PET-MAD corrected by r2SCAN, by thermodynamic integration predicts that Zr5N4 (I4/m) has a melting temperature of 3188 K, a heat of fusion by a potential corrected by DFT of 470.7 kJ/mol and a solid-to-liquid volume change predicted by a DFT-corrected ML potential of 16.6 %.

r²SCAN gives La2AuZn4Ga3 (P-4m2) an energy above the ground-state hull of 22 meV/atom, a cohesive energy E_c of 3.15 eV atom⁻¹, a N(E_F) of 0.35 per eV per atom, a Sommerfeld parameter γ from the bare DOS at E_F of 8.2 mJ/(mol K²), a crystal density of 7.94 g/cm³ and a DFT+SOC formation energy of -0.583 eV atom⁻¹.

r²SCAN gives Ni4GaAl3 (R3) an energy above the ground-state hull of 27 meV/atom, a cohesive energy E_c of 4.61 eV atom⁻¹, a N(E_F) of 0.29 per eV per atom, a Sommerfeld parameter γ from the bare DOS at E_F of 5.52 mJ/(mol K²) and a crystal density of 6.65 g/cm³.

r²SCAN gives TiPtSi (Pnma) a lowest zone-centre optic mode frequency (negative when imaginary) of 76.13 cm-1, an isotropically averaged linear thermal expansion coefficient (TEC) at 300 K of 7.823 10⁻⁶/K, a Grüneisen coefficient at a temperature of 300 K of 1.925, a C_p at 300 K of 67.23 J/(mol K) and a S at 298.15 K of 80.64 J/(mol K).